DFT results

[r²SCAN+rVV10] tetragonal Zr2Ni (211)/cubic Mg2Sn (110): d_min (film–substrate) = 2.54 angstrom, interface dipole (ID) = 0.00 eV
[r²SCAN+rVV10] β′-TaRu (101)/orthorhombic ThSe2 (100): d_min (film–substrate) = 2.40 angstrom, interface dipole (ID) = -0.36 eV
[r²SCAN+rVV10] tetragonal Hf3Si2 (110)/orthorhombic Ca2Si (001): d_min (film–substrate) = 2.39 angstrom, interface dipole (ID) = 1.89 eV
[r²SCAN+rVV10] Pbcn W2C(101) on C2/m CuNbO3(110): d_min (film–substrate) = 1.93 angstrom, interface dipole (ID) = -0.88 eV
[r²SCAN+rVV10] monoclinic CoGe (001)/tetragonal AlGaAs2 (001) [zincblende (100)]: d_min (film–substrate) = 2.33 angstrom
[r²SCAN+rVV10] bcc K (100)/Ruddlesden-Popper Ba2ZrS4 (001): d_min (film–substrate) = 2.97 angstrom, interface dipole (ID) = -0.692 eV
[r²SCAN+rVV10] spinel ZnRh2O4 (100)/cubic InP (100), coincidence cell 2: d_min (film–substrate) = 1.57 angstrom, interface dipole (ID) = -0.909 eV
[r²SCAN+rVV10] P42/nmc Nb4O5(201) on P63/mmc TlInS2(0001): d_min (film–substrate) = 2.80 angstrom
[r²SCAN+rVV10] tetragonal NbAs (001)/orthorhombic Ge2ON2 (010): d_min (film–substrate) = 2.04 angstrom
[r²SCAN+rVV10] D88 Ti5Si3 (10-10)/cubic BN (110): d_min (film–substrate) = 2.05 angstrom, interface dipole (ID) = -0.99 eV
[r²SCAN+rVV10] P42/mnm RuO2(110) on F-43m BAs(100): d_min (film–substrate) = 1.35 angstrom, interface dipole (ID) = 0.39 eV
[r²SCAN+rVV10] Fd-3m SrPd2(100) on Fd-3m Si(100): d_min (film–substrate) = 2.34 angstrom, interface dipole (ID) = -0.972 eV
[r²SCAN+rVV10] tetragonal Sr2ZnN2 (001)/tetragonal InGaSb2 (001) [zincblende (100)]: d_min (film–substrate) = 1.86 angstrom
[r²SCAN+rVV10] monoclinic Ta2Se3 (10-1)/1:2 ordered perovskite Ba3MgNb2O9 (11-20): d_min (film–substrate) = 1.94 angstrom, interface dipole (ID) = 1.27 eV
[r²SCAN+rVV10] NaCl-type NdS (100)/cubic CdSe (100): d_min (film–substrate) = 2.90 angstrom, interface dipole (ID) = -1.65 eV
[r²SCAN+rVV10] α-Al (111)/orthorhombic LiC (101): d_min (film–substrate) = 2.03 angstrom, interface dipole (ID) = 1.88 eV
[r²SCAN+rVV10] cubic MgAg (110)/monoclinic SrAl4O7 (001): d_min (film–substrate) = 2.00 angstrom
[r²SCAN+rVV10] orthorhombic MoP2 (111)/cubic HfO2 (110): d_min (film–substrate) = 1.67 angstrom, interface dipole (ID) = 1.69 eV
[r²SCAN+rVV10] MAX-phase Zr2InN (0001)/rhombohedral Ga2O3 (0001): d_min (film–substrate) = 2.10 angstrom, interface dipole (ID) = 0.691 eV
[r²SCAN+rVV10] α-Ta (110)/perovskite YScO3 (001): d_min (film–substrate) = 1.99 angstrom, interface dipole (ID) = 2.04 eV
[r²SCAN+rVV10] cubic Laves phase ScNi2 (111)/trigonal GaPO4 (0001): d_min (film–substrate) = 2.07 angstrom, interface dipole (ID) = -2.56 eV
[r²SCAN+rVV10] cubic Nb3Ge (100)/anti-Ruddlesden-Popper Ca4P2O (001): d_min (film–substrate) = 2.52 angstrom, interface dipole (ID) = 1.40 eV
[r²SCAN+rVV10] cubic AuZn (100)/hexagonal CdS (11-20): d_min (film–substrate) = 2.27 angstrom, interface dipole (ID) = -0.75 eV
[r²SCAN+rVV10] trigonal TiSe2 (0001)/cubic BaF2 (110): d_min (film–substrate) = 3.18 angstrom, interface dipole (ID) = 0.22 eV